Experimentally, SrNbO2N (perovskite) has an optical gap of 1.8 eV. HSE06 gives SrNbO2N (I4cm) a calculated band gap of 2.74 eV.
r2SCAN+rVV10 predicts that RhSBr (Pmmn) has a calculated band gap of 0.00 eV.
HSE06 predicts that Sb2SeBr (R-3m) has a calculated band gap of 0.21 eV.
HSE06@PBE predicts that HfSiC2 (R3m) has a calculated band gap of 2.09 eV.
r²SCAN predicts that the palladium platinum silicide PdPtSi2 (Pmn21) (+3% (001) biaxial strain, out-of-plane dimension fixed) has a calculated band gap of 0.00 eV.
HSE06 predicts that scheelite-type LiTbMo2O8 (I-4) (remark: 4f levels left out) has a calculated band gap of 4.63 eV.
r²SCAN predicts that ZnSnS2 (Pnma) has a calculated band gap of 1.88 eV.
HSE06@PBE predicts that LiNO3 (R-3c) has a calculated band gap of 5.23 eV.
LDA predicts that Pb2TiTaO6 (P4/mmm) (+1.6% uniaxial strain along [110]) has a calculated band gap of 0.00 eV.
HSE06 gives the cesium potassium fluoride Cs4KF5 (R-3m) a calculated band gap of 7.32 eV.
In experiments on PbI2 (2H, P-3m1), the band gap is 2.55 eV (series limit of Wannier exciton lines, optical absorption). r2SCAN+rVV10 gives PbI2 (I-42d) a calculated band gap of 2.37 eV.
HSE06 predicts that the rubidium strontium beryllium iodide Rb2SrBeI6 (C2/c) has a calculated band gap of 4.80 eV.